Computed values

With GGA-PBEsol, we obtain for a neutral vacant molybdenum site in hexagonal MoN3Ta2 (space group P-62m, hexagonal) (36-atom supercell, elemental reference states) a ΔE_f of 0.58 eV.